Computed values

With DFT (r2SCAN), we obtain for tetragonal WIr₈Pb (space group I4/mmm) a total spin moment per formula unit of 0.00 μB.
With hybrid DFT (HSE06), we obtain for ThTiO4 (space group I41/amd) a net magnetic moment of 0.00 μB per formula unit.
Calculations on tetragonal Ti₃MnFe₂ (space group P4/mmm) with r²SCAN+SOC yield a magnetic moment per formula unit of 0.63 μB.
Calculations on lacunar spinel AlV₄S₈ (space group F4̄3m) with BEEF-vdW yield a magnetic moment of 5.00 μB per formula unit.
Calculations on NaTa2Nb2O6 (space group P4/mmm) with r²SCAN+rVV10 yield a magnetic moment of 0.00 μB per formula unit.
With r²SCAN+U, we obtain for ZnMn6O7 (space group R-3m) a total magnetic moment of 0.00 μB per formula unit.
Calculations on CaCu5-type GdFe5 (space group P6/mmm) with DFT (r2SCAN) yield a total magnetic moment of 5.08 μB per formula unit.
With r²SCAN+U, we obtain for MnFeF6 (space group C2/m) a net moment per formula unit of 4.0 μB.